## CaNi2Sn2O7 (I4/mmm)
DFT-PBEsol results
remark: not the ground state
unit cell volume: 279.7 Å³
number of formula units Z: 2

## orthorhombic InAl₅As₆ (C222, #21)
DFT-PBEsol results
unit cell volume: 566.9 Å³
number of formula units Z: 2
volume per atom: 23.62 Å³

## SrMgSi2 (Pnma)
DFT-r2SCAN results
unit cell volume: 363.2 Å³
number of formula units Z: 4

## Bi2Te2Se (Cm)
r2SCAN+D3(BJ) results
unit cell volume (20 atoms): 669.3 Å³
volume per atom: 33.47 Å³

## HfTa2NbSi4 (Pmm2)
DFT (LDA) results
unit cell volume: 126.1 Å³
number of atoms in the cell: 8
volume per atom: 15.76 Å³

## tetragonal CaIr₂Si₂ (I4/mmm, #139)
DFT-r2SCAN results
unit cell volume: 166.6 Å³
number of atoms in the cell: 10

## rhombohedral FeTlO₃ (R3̄, #148)
DFT-PBEsol results
remark: not the ground state
unit cell volume (hexagonal axes): 412.7 Å³
number of atoms in the cell: 30

## triclinic LaMo₅ReSe₂S₆ (P1, #1)
DFT-r2SCAN results
unit cell volume: 291.8 Å³
number of atoms in the cell: 15
volume per atom: 19.45 Å³

## tetragonal PdBiSb (P4/nmm, #129)
r2SCAN+rVV10 results
unit cell volume (6 atoms): 148.3 Å³

## tetragonal GeBiSbS₄ (I4̄m2, #119)
SevenNet-0 (machine-learned potential) results
unit cell volume (Z = 2): 344.8 Å³
volume per atom: 24.63 Å³

## rhombohedral LiSnAs (R3̄m, #166)
DFT-r2SCAN results
unit cell volume (hexagonal axes, Z = 6): 400.6 Å³
volume per atom: 22.26 Å³

## orthorhombic Na₅MgSiAs (Pmma, #51)
DFT-PBE results
unit cell volume (16 atoms): 398.6 Å³

## hexagonal HoMgPdH (P6̄2m, #189)
DFT-r2SCAN results
unit cell volume: 194.3 Å³
number of formula units Z: 3
volume per atom: 16.19 Å³

## trigonal Fe₅Sn (P3̄m1, #164)
DFT-PBEsol results
unit cell volume: 74.44 Å³
number of atoms in the cell: 6

## orthorhombic WGe₂ (Pnma, #62)
DFT-PBEsol results
unit cell volume: 186.9 Å³
number of atoms in the cell: 12
volume per atom: 15.58 Å³

## trigonal Ti₂Pt₃Al₂Ge₂ (P3m1, #156)
DFT-r2SCAN results
unit cell volume: 157.8 Å³
number of atoms in the cell: 9

## TaMoN2 (P-3m1)
SevenNet-l3i5 (machine-learned potential) results
unit cell volume (Z = 1): 43.66 Å³

## orthorhombic Li₂GeTe₃ (Imm2, #44)
DFT-r2SCAN results
unit cell volume (Z = 2): 364.1 Å³

## LiAgBi2I8 (C2/m)
PET-MAD-S 1.6+D3(BJ) (machine-learned potential) results
unit cell volume: 894.8 Å³
number of formula units Z: 2

## Th2Se5 (P42/nmc)
rev-vdW-DF2 results
unit cell volume: 340.8 Å³
number of formula units Z: 2

## tetragonal PdNi₃Ge₂ (P4mm, #99)
DFT-PBEsol results
unit cell volume (6 atoms): 76.22 Å³

## BaHf15O31 (P1)
DFT-r2SCAN results
unit cell volume (47 atoms): 544.7 Å³

## cubic Zr₂Rh₆B (Fm3̄m, #225)
DFT-PBEsol results
unit cell volume: 505.9 Å³
number of formula units Z: 4
volume per atom: 14.05 Å³

## cubic Ti₇FeN₂ (Fm3̄m, #225)
MACE-MPA-0 (machine-learned potential) results
remark: not the ground state
unit cell volume (Z = 4): 555.0 Å³
volume per atom: 13.88 Å³

## MoO2 (R3m)
r2SCAN+D3(BJ) results
unit cell volume (hexagonal axes): 101.1 Å³
number of atoms in the cell: 9
volume per atom: 11.24 Å³

## TaMoGe2Si2 (Cm)
PET-OMAD-S (machine-learned potential) results
unit cell volume (12 atoms): 175.1 Å³

## KGaSi (P63/mmc)
PET-MAD-S 1.6+D3(BJ) (machine-learned potential) results
unit cell volume: 155.7 Å³
number of atoms in the cell: 6

## Ba2TiZrO6 (P4/mmm)
DFT-PBEsol results
unit cell volume: 135.9 Å³
number of formula units Z: 1

## tetragonal V₄Mo₃Ru (P4/mmm, #123)
DFT-r2SCAN results
unit cell volume: 113.0 Å³
number of formula units Z: 1
volume per atom: 14.12 Å³

## tetragonal Rh₅Zn₂Al (I4/mmm, #139)
DFT-r2SCAN results
unit cell volume: 216.5 Å³
number of formula units Z: 2

## BiI (F-43m)
DFT (LDA) results
unit cell volume: 399.0 Å³
number of atoms in the cell: 8

## orthorhombic MoCrRh₄ (Amm2, #38)
DFT-r2SCAN results
unit cell volume (Z = 2): 166.3 Å³